{"compound": "BaMgSbF", "space_group": "P4/nmm", "method": "r²SCAN+rVV10", "bulk modulus [GPa]": 44}
{"compound": "LiPbAs", "space_group": "#129", "method": "PBEsol", "lowest optical phonon at the zone centre (negative if imaginary) [cm⁻¹]": 45.03}
{"compound": "Ba2CaPd3O6", "space_group": "#69", "system": "point defect v_{O}, lattice site 32p, (x, y, z) = (0.19, 0.12, 0.4)", "method": "r²SCAN with HSE06 band edges", "remark": "further charges may be stable", "transition level above valence band (0/-1) [eV]": 2.10, "transition level below conduction band (0/-1) [eV]": 0.96, "transition level above valence band (-1/-2) [eV]": 2.70, "transition level below conduction band (-1/-2) [eV]": 0.36}
{"compound": "SrPbMo2O8", "space_group": "I-4", "system": "-0.8% uniaxial strain along [001]", "method": "RS-DDH", "calculated band gap [eV]": 4.95}